crystal	method	valence offset (film less substrate) [eV]	conduction offset (film less substrate) [eV]
K2MgH4(001) [I4/mmm]/BaCeO3(010) [Pnma] heterojunction	r2SCAN+rVV10 with HSE06 band edges	0.61	1.32